{"formula": "Zr2CoCuSn2", "sg": "P3m1", "xc": "r2SCAN meta-GGA", "unit-cell volume (Z = 1) [Å³]": 112.1}
{"formula": "NaBaHfSbO6", "sg": "P4/nmm", "xc": "HSE06 hybrid DFT", "volume of the conventional unit cell (20 atoms) [Å³]": 266.2}
{"formula": "Rb2CaMgAs2", "sg": "P-4m2", "xc": "DFT (PBEsol)", "unit cell volume (6 atoms) [Å³]": 185.4}
{"formula": "tetragonal SiS2", "xc": "optB88-vdW", "cell volume V [Å³]": 262.9, "number of formula units Z": 4}
{"formula": "BiCoO3", "sg": "R3c", "xc": "r2SCAN meta-GGA", "unit-cell volume (hexagonal axes, 30 atoms) [Å³]": 334.8}
{"formula": "Li3VTe4", "sg": "P-43m", "xc": "DFT (PBEsol)", "remark": "doubtful: two programs disagree under PBEsol", "unit cell volume [Å³]": 269.5, "number of atoms in the cell": 8}
{"formula": "CoAl4O7", "sg": "C2/c", "xc": "PBE+U", "unit cell volume (48 atoms) [Å³]": 559.7}
{"formula": "Sr2PtGe", "sg": "R3m", "xc": "TM", "remark": "doubtful: the cell isn't fully relaxed", "cell volume (hexagonal axes, 12 atoms) [Å³]": 396.9}
{"formula": "WNbSi", "sg": "Pmmn", "xc": "optB88-vdW", "unit cell volume (6 atoms) [Å³]": 96.03}
{"formula": "Ge4Te3S", "sg": "P2/c", "xc": "r2SCAN+rVV10", "cell volume V [Å³]": 411.2, "number of formula units Z": 2}
{"formula": "Ba2MgZnN", "sg": "P4/mmm", "xc": "SevenNet-l3i5 (machine-learned potential)", "unit cell volume (5 atoms) [Å³]": 144.2}
{"formula": "TaNbV2P4", "sg": "Cm", "xc": "SevenNet-l3i5 (machine-learned potential)", "cell volume [Å³]": 239.0, "number of formula units Z": 2, "volume per atom [Å³]": 14.94}
{"formula": "ZnInON", "sg": "Pca21", "xc": "r2SCAN meta-GGA", "volume of the conventional unit cell [Å³]": 218.9, "number of atoms in the cell": 16, "volume per atom [Å³]": 13.68}
{"formula": "NbCo2NiSi2", "sg": "Pmn21", "xc": "DFT (PBE)", "cell volume (12 atoms) [Å³]": 149.0}
{"formula": "Zr3Hf2AlC2", "sg": "P3m1", "xc": "SCAN", "unit cell volume (8 atoms) [Å³]": 140.2}
{"formula": "MgZnPbVO6", "sg": "R3", "xc": "r2SCAN meta-GGA", "unit-cell volume (hexagonal axes) [Å³]": 343.1, "number of atoms in the cell": 30}